Calculated properties

We ran GGA-PBEsol on Si-site Ge (site 1 of 2) in Hf2 Ni1 Si3 [Fmmm, orthorhombic] (substituted fraction x = 1/18) and found that its N(E) within ~0.4 eV of E_F is 0.266 states/eV per atom. We ran r²SCAN on In4 Mg2 Y3 [C2/m, monoclinic] and found that its K_0 is 60 GPa. We ran r2SCAN+rVV10 shifted to the HSE06 gap on CaNpCl6 [R-3] and found that its RI (long-wavelength limit) is 1.78, its ε_inf is 3.17, its real part of the complex refractive index at 589 nm is 1.82, its long-wavelength birefringence is 0.003, its Δn at 589 nm is 0.004 and its Abbe no. is 32. We ran HSE on As2 Cd1 Na4 [R-3m, rhombohedral] (biaxial ε_∥ = +2.4%, (0001) plane) and found that its cell volume per atom is 29.9 Å3/atom. When Au6 Hf1 Sc5 [Immm, orthorhombic] is calculated with r²SCAN, the EFG asymmetry (Hf) is 0.69. When C1 Mn2 Zn1 [P4/nmm, tetragonal] is calculated with PBEsol+DMFT at 600 K with a fixed double counting, the smaller of the magnetic-ion shares of the valence and conduction band edge states in DMFT, taken as 0 when no gap exists or a wide band sets it is 0.00 %. When L12 Ni3Fe [Pm-3m, cubic] is calculated with PBEsol+DMFT, the maximum long-time d-shell magnetic moment in the paramagnetic phase is 2.526 μ_B and the maximum instantaneous local moment of a d shell is 2.748 μ_B. We ran r²SCAN on beta-BaMo2TeO9 and found that its static k value is 20.8. We ran r2SCAN shifted to the HSE06 gap on Li2 Se2 Sr1 [P-3m1, trigonal] and found that its refractive index perpendicular to the c axis at 589 nm is 2.21 and its refractive index along the c axis at 589 nm is 2.22. We ran N12 on Cu2 Hg1 S4 Ti1 [I-42m, tetragonal] and found that its lowest optical-branch frequency at the BZ center (negative for an imaginary mode) is 46.37 cm^-1. We ran GGA-PBEsol on TiNb2AlC2 [P3m1] and found that its C33 is 323.8 GPa, its C44 is 152.8 GPa, its ν_VRH is 0.218, its speed of sound (longitudinal, polycrystalline) is 7.885 km s⁻¹, its transverse acoustic velocity v_T in polycrystalline form is 4.737 km s⁻¹ and its Debye temperature from elastic constants is 664.6 K. When Bi2 O5 Ru1 [P1, triclinic] is calculated with r2SCAN+rVV10, the maximum local moment m_max is 0.94 μ_B, the μ_0M is 0.00 T and the magnitude of the spin polarisation of the Fermi-level density of states is 13 %. We ran r2SCAN+U on NaMn2Cl6 [C2/m] and found that its convex hull distance ΔE_hull is 5 meV per atom and its ρ is 2.67 g/cm3. When Co2 Sn4 Y3 [C2/m, monoclinic] is calculated with r²SCAN, the cell volume per atom is 22.8 Å3/atom. We ran r²SCAN on Cu2 Mg1 O4 [I4_1/a, tetragonal] and found that its net magnetization is 0.00 Bohr magnetons per atom. When Cu3V2F12·12H2O [P-1, triclinic] is calculated with r2SCAN+U, the ratio of bulk to shear moduli (K/G) is 2.12, the longitudinal sound velocity v_L is 4.54 km s⁻¹, the S-wave velocity V_S is 2.44 km s⁻¹, the average sound speed v_avg is 2.73 km s⁻¹, the Debye temperature is 397 K and the lower limit of lattice thermal conductivity is 1.3 W/(m K). We ran r2SCAN+U shifted to the HSE06 gap on LaUMoO6 [P-31c] and found that its refractive index perpendicular to the c axis at 589 nm is 2.33 and its refractive index along the c axis at 589 nm is 2.15. We ran r²SCAN on Ga1 Ge1 Mn4 [Cmcm, orthorhombic] and found that its cell volume per atom is 15.5 Å3/atom. When Br1 H2 Pm1 [P-3m1, trigonal] is calculated with r2SCAN+rVV10 shifted to the HSE06 gap (remark: 4f levels left out), the calculated optical absorption onset relative to E_g is 0.24 eV, the absorption threshold for vertical transitions at α = 10 μm⁻¹ is 2.68 eV, the direct contribution to the absorption coefficient at 589 nm is 0.00 per μm and the photovoltaic efficiency limit of a 0.5 μm film from direct optical transitions is 8.3 %. We ran r²SCAN on sodium trisulfide (Na2S3) [C2/c, monoclinic] and found that its S–S nearest-neighbor distance is 2.10 Å and its shortest Na–S distance is 2.85 Å. We ran r²SCAN on Sc8C3NSe3 [R-3m] and found that its density of states at the Fermi level is 0.34 per eV per atom. When Ir1 Na3 O6 Sc2 [C2/m, monoclinic] is calculated with r²SCAN, the Sc-site V_zz is 1.55 ×10²¹ V/m², the EFG asymmetry (Sc) is 0.01, the unsigned quadrupole coupling constant (QCC) of Sc is 8.23 MHz and the position of the highest-frequency peak in the scandium NQR spectrum is 1.76 MHz. When As3 Ba8 Cl4 Rh1 [R-3m, rhombohedral] is calculated with r2SCAN+rVV10, the barium 5p occupation number per atom is 6.0, the mean energy of the filled barium 5p states measured from the valence band edge is -12.87 eV, the rhodium 4d occupation number per atom is 9.2, the mean energy of the filled rhodium 4d states measured from the valence band edge is -0.49 eV, the arsenic 4s occupation number per atom is 1.8 and the mean energy of the filled arsenic 4s states measured from the valence band edge is -8.32 eV. We ran HSE on the (100) surface of Fr4RbBr5 [Immm] (10.2 Å film) and found that its surface formation energy is 0.16 J/m^2.